## Hf2NiAu3Al2 (space group P3m1)
r²SCAN results
energy above hull (E_hull): 60 meV per atom
cohesive energy per atom: 4.92 eV atom⁻¹
electronic density of states at the Fermi level N(E_F): 0.40 per eV per atom
unrenormalised electronic heat capacity coefficient: 7.60 mJ/(mol K²)
mass per unit volume: 12.8 g/cm3
DFT+SOC formation energy: -0.603 eV atom⁻¹

## Mg2Hf2Ir3 (space group R-3m)
r²SCAN results
energy above hull (E_hull): 63 meV per atom
cohesive energy per atom: 6.12 eV atom⁻¹
electronic density of states at the Fermi level N(E_F): 0.50 per eV per atom
unrenormalised electronic heat capacity coefficient: 8.33 mJ/(mol K²)
mass per unit volume: 12.77 g/cm3
DFT+SOC formation energy: -0.750 eV atom⁻¹

## ScNb2Al4 (space group I4/mmm)
r²SCAN results
energy above hull (E_hull): 17 meV per atom
cohesive energy per atom: 4.91 eV atom⁻¹
electronic density of states at the Fermi level N(E_F): 0.36 per eV per atom
unrenormalised electronic heat capacity coefficient: 6.02 mJ/(mol K²)
mass per unit volume: 4.51 g/cm3

## BaGa2Sn6 (space group P4/mmm)
r²SCAN results
energy above hull (E_hull): 164 meV per atom
cohesive energy per atom: 3.12 eV atom⁻¹
electronic density of states at the Fermi level N(E_F): 0.45 per eV per atom
unrenormalised electronic heat capacity coefficient: 9.63 mJ/(mol K²)
mass per unit volume: 6.71 g/cm3
DFT+SOC formation energy: -0.090 eV atom⁻¹

## CaYRh2Zn (space group Imm2)
r²SCAN results
energy above hull (E_hull): 0.0 meV per atom
cohesive energy per atom: 4.37 eV atom⁻¹
electronic density of states at the Fermi level N(E_F): 0.44 per eV per atom
unrenormalised electronic heat capacity coefficient: 5.15 mJ/(mol K²)
mass per unit volume: 6.71 g/cm3

## Zr2TaC2 (space group C2/c)
r²SCAN results
energy above hull (E_hull): 48 meV per atom
cohesive energy per atom: 7.73 eV atom⁻¹
electronic density of states at the Fermi level N(E_F): 0.32 per eV per atom
unrenormalised electronic heat capacity coefficient: 3.80 mJ/(mol K²)
mass per unit volume: 8.71 g/cm3
DFT+SOC formation energy: -0.814 eV atom⁻¹

## Ba2YZrO6 (space group C2/m)
r²SCAN results
energy above hull (E_hull): 84 meV per atom
cohesive energy per atom: 6.37 eV atom⁻¹
electronic density of states at the Fermi level N(E_F): 0.61 per eV per atom
unrenormalised electronic heat capacity coefficient: 14.3 mJ/(mol K²)
mass per unit volume: 5.75 g/cm3

## BaZnSn (space group P63/mmc)
r²SCAN results
energy above hull (E_hull): 0.0 meV per atom
cohesive energy per atom: 2.89 eV atom⁻¹
electronic density of states at the Fermi level N(E_F): 0.16 per eV per atom
unrenormalised electronic heat capacity coefficient: 1.14 mJ/(mol K²)
mass per unit volume: 5.61 g/cm3
DFT+SOC formation energy: -0.637 eV atom⁻¹

## MoRu5Si4 (space group P4/mmm)
r²SCAN results
energy above hull (E_hull): 0.0 meV per atom
cohesive energy per atom: 6.13 eV atom⁻¹
electronic density of states at the Fermi level N(E_F): 0.26 per eV per atom
unrenormalised electronic heat capacity coefficient: 6.1 mJ/(mol K²)
mass per unit volume: 9.28 g/cm3

## Ca2Pd5Ga5 (space group Pmmm)
r²SCAN results
energy above hull (E_hull): 55 meV per atom
cohesive energy per atom: 3.95 eV atom⁻¹
electronic density of states at the Fermi level N(E_F): 0.37 per eV per atom
unrenormalised electronic heat capacity coefficient: 10.4 mJ/(mol K²)
mass per unit volume: 7.49 g/cm3

## Mg4Au5Sn (space group P4/mmm)
r²SCAN results
energy above hull (E_hull): 50 meV per atom
cohesive energy per atom: 3.20 eV atom⁻¹
electronic density of states at the Fermi level N(E_F): 0.27 per eV per atom
unrenormalised electronic heat capacity coefficient: 6.3 mJ/(mol K²)
mass per unit volume: 10.89 g/cm3
DFT+SOC formation energy: -0.480 eV atom⁻¹

## Ce2PaO6 (space group P-3m1)
r²SCAN results
energy above hull (E_hull): 0.0 meV per atom
cohesive energy per atom: 7.40 eV atom⁻¹
electronic density of states at the Fermi level N(E_F): 0.61 per eV per atom
unrenormalised electronic heat capacity coefficient: 12.87 mJ/(mol K²)
mass per unit volume: 8.18 g/cm3
DFT+SOC formation energy: -3.925 eV atom⁻¹

## Hf5O2N5 (space group Cm)
r²SCAN results
energy above hull (E_hull): 79 meV per atom
cohesive energy per atom: 7.42 eV atom⁻¹
electronic density of states at the Fermi level N(E_F): 0.08 per eV per atom
unrenormalised electronic heat capacity coefficient: 2.4 mJ/(mol K²)
mass per unit volume: 11.87 g/cm3
DFT+SOC formation energy: -2.297 eV atom⁻¹

## Y2Pd5In (space group I4mm)
r²SCAN results
energy above hull (E_hull): 95 meV per atom
cohesive energy per atom: 4.68 eV atom⁻¹
electronic density of states at the Fermi level N(E_F): 0.38 per eV per atom
unrenormalised electronic heat capacity coefficient: 7.20 mJ/(mol K²)
mass per unit volume: 9.29 g/cm3

## ScTi4Ni5 (space group P4/mmm)
r²SCAN results
energy above hull (E_hull): 46 meV per atom
cohesive energy per atom: 4.97 eV atom⁻¹
electronic density of states at the Fermi level N(E_F): 0.85 per eV per atom
unrenormalised electronic heat capacity coefficient: 20.1 mJ/(mol K²)
mass per unit volume: 6.32 g/cm3

## Sr2Zn2In (space group C2/c)
r²SCAN results
energy above hull (E_hull): 5 meV per atom
cohesive energy per atom: 2.15 eV atom⁻¹
electronic density of states at the Fermi level N(E_F): 0.43 per eV per atom
unrenormalised electronic heat capacity coefficient: 5.05 mJ/(mol K²)
mass per unit volume: 5.07 g/cm3

## Li4IrCuGe2 (space group P-4m2)
r²SCAN results
energy above hull (E_hull): 26 meV per atom
cohesive energy per atom: 3.52 eV atom⁻¹
electronic density of states at the Fermi level N(E_F): 0.33 per eV per atom
unrenormalised electronic heat capacity coefficient: 6.16 mJ/(mol K²)
mass per unit volume: 6.84 g/cm3
DFT+SOC formation energy: -0.382 eV atom⁻¹

## VNi15Sn4 (space group P4/mmm)
r²SCAN results
energy above hull (E_hull): 4 meV per atom
cohesive energy per atom: 4.52 eV atom⁻¹
electronic density of states at the Fermi level N(E_F): 0.24 per eV per atom
unrenormalised electronic heat capacity coefficient: 11.2 mJ/(mol K²)
mass per unit volume: 9.57 g/cm3
DFT+SOC formation energy: -0.148 eV atom⁻¹

## Sc3HfPt4 (space group Pmmm)
r²SCAN results
energy above hull (E_hull): 58 meV per atom
cohesive energy per atom: 6.38 eV atom⁻¹
electronic density of states at the Fermi level N(E_F): 0.61 per eV per atom
unrenormalised electronic heat capacity coefficient: 11.52 mJ/(mol K²)
mass per unit volume: 12.65 g/cm3
DFT+SOC formation energy: -1.217 eV atom⁻¹

## Ta2NbTe6 (space group C2/m)
r2SCAN+rVV10 results
energy above hull (E_hull): 7 meV per atom
cohesive energy per atom: 4.74 eV atom⁻¹
electronic density of states at the Fermi level N(E_F): 0.40 per eV per atom
unrenormalised electronic heat capacity coefficient: 8.46 mJ/(mol K²)
mass per unit volume: 8.22 g/cm3
DFT+SOC formation energy: -0.462 eV atom⁻¹

## MgFeRh2 (space group P4/mmm)
r²SCAN results
energy above hull (E_hull): 33 meV per atom
cohesive energy per atom: 4.69 eV atom⁻¹
electronic density of states at the Fermi level N(E_F): 0.33 per eV per atom
unrenormalised electronic heat capacity coefficient: 3.12 mJ/(mol K²)
mass per unit volume: 8.55 g/cm3

## Ca3Zn2 (space group P42/mnm)
r²SCAN results
energy above hull (E_hull): 8 meV per atom
cohesive energy per atom: 2.03 eV atom⁻¹
electronic density of states at the Fermi level N(E_F): 0.52 per eV per atom
unrenormalised electronic heat capacity coefficient: 6.10 mJ/(mol K²)
mass per unit volume: 3.01 g/cm3

## Na2MnTiS4 (space group P2/m)
r²SCAN results
energy above hull (E_hull): 8 meV per atom
cohesive energy per atom: 4.14 eV atom⁻¹
electronic density of states at the Fermi level N(E_F): 0.17 per eV per atom
unrenormalised electronic heat capacity coefficient: 3.28 mJ/(mol K²)
mass per unit volume: 3.06 g/cm3

## Ca2PtCu4Ge3 (space group P-4m2)
r²SCAN results
energy above hull (E_hull): 99 meV per atom
cohesive energy per atom: 4.11 eV atom⁻¹
electronic density of states at the Fermi level N(E_F): 0.36 per eV per atom
unrenormalised electronic heat capacity coefficient: 8.6 mJ/(mol K²)
mass per unit volume: 7.24 g/cm3
DFT+SOC formation energy: -0.395 eV atom⁻¹

## RbPdIrO6 (space group P312)
r²SCAN results
energy above hull (E_hull): 77 meV per atom
cohesive energy per atom: 3.98 eV atom⁻¹
electronic density of states at the Fermi level N(E_F): 0.35 per eV per atom
unrenormalised electronic heat capacity coefficient: 7.47 mJ/(mol K²)
mass per unit volume: 5.42 g/cm3
DFT+SOC formation energy: -0.775 eV atom⁻¹

## V4InAlC2 (space group P-6m2)
r²SCAN results
energy above hull (E_hull): 15 meV per atom
cohesive energy per atom: 5.49 eV atom⁻¹
electronic density of states at the Fermi level N(E_F): 0.61 per eV per atom
unrenormalised electronic heat capacity coefficient: 11.52 mJ/(mol K²)
mass per unit volume: 6.11 g/cm3

## GdNiC2 (space group Amm2)
r²SCAN results
energy above hull (E_hull): 0.0 meV per atom
cohesive energy per atom: 6.36 eV atom⁻¹
electronic density of states at the Fermi level N(E_F): 0.25 per eV per atom
unrenormalised electronic heat capacity coefficient: 2.36 mJ/(mol K²)
mass per unit volume: 8.01 g/cm3

## CaYGa2 (space group Amm2)
r²SCAN results
energy above hull (E_hull): 23 meV per atom
cohesive energy per atom: 3.60 eV atom⁻¹
electronic density of states at the Fermi level N(E_F): 0.42 per eV per atom
unrenormalised electronic heat capacity coefficient: 3.96 mJ/(mol K²)
mass per unit volume: 4.48 g/cm3

## CoRh2Pt6 (space group C2/m)
r²SCAN results
energy above hull (E_hull): 26 meV per atom
cohesive energy per atom: 5.57 eV atom⁻¹
electronic density of states at the Fermi level N(E_F): 0.99 per eV per atom
unrenormalised electronic heat capacity coefficient: 20.97 mJ/(mol K²)
mass per unit volume: 18.06 g/cm3
DFT+SOC formation energy: -0.047 eV atom⁻¹

## Fe5Rh4Pt (space group P4/mmm)
r²SCAN results
energy above hull (E_hull): 31 meV per atom
cohesive energy per atom: 5.30 eV atom⁻¹
electronic density of states at the Fermi level N(E_F): 0.77 per eV per atom
unrenormalised electronic heat capacity coefficient: 18.2 mJ/(mol K²)
mass per unit volume: 10.87 g/cm3
DFT+SOC formation energy: -0.220 eV atom⁻¹

## Pd2AgGe4 (space group R-3m)
r²SCAN results
energy above hull (E_hull): 176 meV per atom
cohesive energy per atom: 3.86 eV atom⁻¹
electronic density of states at the Fermi level N(E_F): 0.39 per eV per atom
unrenormalised electronic heat capacity coefficient: 6.37 mJ/(mol K²)
mass per unit volume: 7.92 g/cm3

## SrNi3Sn2 (space group C2/m)
r²SCAN results
energy above hull (E_hull): 71 meV per atom
cohesive energy per atom: 4.00 eV atom⁻¹
electronic density of states at the Fermi level N(E_F): 0.61 per eV per atom
unrenormalised electronic heat capacity coefficient: 8.58 mJ/(mol K²)
mass per unit volume: 6.99 g/cm3
DFT+SOC formation energy: -0.284 eV atom⁻¹